Calculated properties

formula; space group; system; method; remark; result
LaPtAg; No. 63; -; r2SCAN; -; volume 23.4 A^3/atom
VMn5Si2; No. 166; -; r2SCAN; -; formation energy from the elements -0.32 eV per atom
NiTe2O5; P-1; -; r2SCAN+U; -; net magnetization 0.00 Bohr magnetons per atom
BaZnO2; Pnma; (100) surface, 14.9 Å film; HISS+SOC; -; theoretical bandgap energy 2.75 eV
K2VS2F; No. 164; -; r2SCAN+rVV10; -; "shear modulus G 30 GPa; modulus of elasticity 75 GPa"
Sr2ZnS3; No. 62; holes; r2SCAN+SOC; -; "maximum S²σ/τ at 300 K 8.4 ×10¹⁰ W/(m K² s); maximum S²σ/τ at 600 K 14 ×10¹⁰ W/(m K² s); maximum S²σ/τ at 900 K 19 ×10¹⁰ W/(m K² s)"
(10-10) Nd3MnAlS7 surface; No. 173; outermost layer a half-occupied layer of Mn, subsurface 2 S; r2SCAN; 4f moments left out; sphere-integrated magnetisation of the outermost manganese atoms 3.95 μB
CaAg2GeBr6; No. 15; -; r2SCAN+rVV10; -; volume 29.2 A^3/atom
NbFeNi; No. 74; -; r2SCAN; -; "niobium 4d density of states at the Fermi energy per eV per niobium atom 1.57; iron 3d density of states at the Fermi energy per eV per iron atom 0.84; nickel 3d density of states at the Fermi energy per eV per nickel atom 1.07"
CrRh3; P63/mmc; -; r2SCAN; -; minimum chromium–rhodium bond distance d_min 2.64 Å
Tl3WBr8; Cmc21; -; r2SCAN+U+rVV10; -; volume magnetization μ0M 0.031 T
Tl2VBr2Cl4; No. 12; -; r2SCAN+U+rVV10; -; "thallium phonon band centre 35 1/cm; vanadium phonon band centre 232 1/cm; bromine phonon band centre 104 1/cm; chlorine phonon band centre 165 1/cm"
NaMn(SO4)2; P-1; -; r2SCAN+U; -; formation energy from the elements -1.80 eV per atom
Sr4AuAg3; No. 25; -; r2SCAN; -; electronic density of states near the Fermi level (within about 0.2 eV) 0.601 states/eV per atom
hafnium zirconate (HfZrO4); No. 4; S incorporated on the O sublattice (S_O), site 2a at 0.43 0.14 0.37; HSE06; further charges may be stable; "zero-phonon energy for hole capture at a centre of charge -1 5.31 eV; relaxation energy for hole capture in charge state -1 0.70 eV; mean phonon energy ħω for hole capture at q = -1 69 meV; lower-bound Huang-Rhys factor for capture of a hole by the defect with charge -1 10.2; classical energy barrier for hole capture by multiphonon emission at charge -1 7.55 eV; Eem (radiative h⁺ capture, initial charge -1) 4.61 eV"
LaNi2As2; No. 139; +1.5% biaxial strain in the (001) plane; PET-MAD-S 1.6 (machine-learned potential); -; "strain-induced change in total energy 3.203 meV per atom; direction-averaged in-plane stress σip (positive for tension) 1.988 GPa"
rubidium hexafluoroplatinate(IV) (Rb2PtF6); No. 164; holes; r2SCAN+SOC; The holes are so heavy that they may hop rather than move in bands, which the calculation assumes; "S (300 K, doping 1e+18 cm⁻³) 842 μV/K; S (300 K, doping 1e+19 cm⁻³) 643 μV/K; S (300 K, doping 1e+20 cm⁻³) 444 μV/K; S (300 K, doping 1e+21 cm⁻³) 241 μV/K"
Ga_Si substitutional impurity at the WSi2(110)∥Si(001) interface; -; 0.56×10¹⁴ per cm²; r2SCAN; "an idealized interface; this method failed its lab check"; "E(impurity at interface) − E(impurity in bulk Si) -1.07 eV; dopant energy at the interface relative to that in bulk WSi2 -0.85 eV; n-type SBH modulation by the interfacial dopant, relative to the undoped contact -0.02 eV"
ThTa2O7; No. 12; -; r2SCAN shifted to the HSE06 gap; -; "refractive index in the long-wavelength limit 2.14; high-frequency dielectric constant 4.60; refractive index at a wavelength of 589 nm 2.19; optical anisotropy Δn in the long-wavelength limit 0.097; optical anisotropy Δn (589 nm) 0.112; Abbe number 35"
gallium bismide (GaBi); No. 69; -; r2SCAN+rVV10; -; "unscreened Drude ħω_p 8.79 eV; smallest eigenvalue of the unscreened plasma frequency tensor 7.24 eV; lowest volume plasmon energy Ep 13.71 eV; −ε′/ε″ (633 nm) 1.1; absorptance averaged over the solar spectrum in the opaque limit 17 %; daylight transmittance of a 10 nm film 12 %"
NbVSe4; No. 187; -; r2SCAN+rVV10; -; "electric field gradient Vzz at Nb -7.69 ×10²¹ V/m²; ηQ(Nb) 0.00; unsigned quadrupole coupling constant (QCC) of Nb 59.5 MHz; max. NQR freq. (Nb) 9.91 MHz; electric field gradient Vzz at V -5.95 ×10²¹ V/m²; ηQ(V) 0.00"
InCrVF6; P312; -; r2SCAN+U; -; "Pugh's ratio B/G 3.07; longitudinal speed of sound 3.93 km s⁻¹; transverse acoustic velocity 1.87 km s⁻¹; mean acoustic wave velocity 2.11 km s⁻¹; Debye temperature (ΘD) 247 K; minimum lattice thermal conductivity κ_min 0.66 W/m-K"
Sc2ZrNi4Ge2Si2; Immm; -; r2SCAN; -; ρλ product along the least favorable axis 28.5 ×10⁻¹⁶ Ω m²
SnZnS2; No. 5; -; PBEsol; without LO-TO splitting; top zone-centre optical mode 293 1/cm
BaTaO3; Cmmm; on the lattice of SrTaO3; PBEsol; -; electron-phonon resistivity at 300 K 7.7 μΩ cm
CuZn2F6; No. 136; -; r2SCAN+U; -; "E_hull 12 meV per atom; mass density 5.00 g/cm^3"
CaSn4; No. 63; -; r2SCAN; -; "imaginary part of the dielectric constant due to interband transitions at 3 eV 10; imaginary part of the dielectric constant due to interband transitions at 5 eV 4.5"
ScRuGe; No. 189; -; r2SCAN; -; "mass density 7.51 g/cm^3; energy relative to competing phases -119 meV per atom; E_coh 5.58 eV per atom; DOS(EF) 0.28 per eV per atom"
Cu2Al2TeS3; No. 5; -; r2SCAN; -; "r2SCAN phonon thermal conductivity in the a direction at 300 K from Boltzmann transport theory 6.33 W/m-K; phonon thermal conductivity along b at 300 K from r²SCAN Boltzmann transport calculations 5.03 W/m-K; c-axis phonon thermal conductivity κph at T = 300 K (Boltzmann transport equation, r²SCAN meta-GGA) 5.94 W/m-K; phonon mean-free-path at a normalised accumulated thermal conductivity of 0.5 at 300 K (Peierls–Boltzmann equation, r²SCAN) 165.3 nm; isotopically pure average lattice thermal conductivity at 300 K (r2SCAN, BTE) 5.80 W/m-K; Γ_4ph/Γ_total of heat-carrying phonons at 300 K (r2SCAN, BTE) 12.7 %"
Mn(O2)F4; No. 2; -; r2SCAN+rVV10; -; "electric field gradient Vzz at Mn -12.3 ×10²¹ V/m²; ηQ(Mn) 0.26; unsigned quadrupole coupling constant (QCC) of Mn 98.3 MHz; max. NQR freq. (Mn) 29.1 MHz; electric field gradient Vzz at O 11.4 ×10²¹ V/m²; ηQ(O) 0.78"
Hf4NbN4; No. 87; -; r2SCAN; -; "energy width of the hyperbolic regime 0.00 eV; chroma C* 4; lightness in CIE L*a*b* colour space 82; a* (CIE 1976 L*a*b*) -2; b* value 4; minimum ħω_p over polarizations 2.77 eV"
Hf2TcAl; Fm-3m; (331) surface; r2SCAN; -; surface energy 2.10 J/m²